r2SCAN meta-GGA run on LaPtAl11 (C2/m) finished: volume-normalized absorption cross section of a small nanosphere in water (400–700 nm) = 8.5 μm²/μm³, volume-normalized absorption cross section of a small nanosphere in water (700–1350 nm) = 1.9 μm²/μm³